- NiCo3Si8 in Pmmm: GGA-PBE unit cell volume (Z = 1) 154.7 Å³
- TiMnO4 in Cccm: r2SCAN+U unit cell volume (Z = 4) 262.3 Å³